Ba2CaWO6 (I4/m) was studied in PBE, where its magnetic moment equals 0.00 μB per formula unit.
Within r²SCAN, Ag3Zn2Ga (P-3m1) is found to have a magnetic moment of 0.00 μB per formula unit.
RaBa23Bi15O60(NO4) (R3m) was studied in r²SCAN, where its magnetic moment equals 0.00 μB per formula unit.
Within r²SCAN, NaSr2O(PO4) (I4/mcm) is found to have a magnetic moment of 0.00 μB per formula unit.
Within r²SCAN, the Cr-Fe-Zn compound CrFe2Zn (No. 35) is found to have a magnetic moment of 4.46 μB per formula unit.
Within r²SCAN, Na2Cr2As2H (No. 139) is found to have a magnetic moment of 0.00 μB per formula unit.
Zr4N5 (I4/m) was studied in r²SCAN, where its magnetic moment equals 0.00 μB per formula unit.
PaP2O6F2 (No. 164) was studied in r2SCAN+rVV10, where its magnetic moment equals 1.00 μB per formula unit.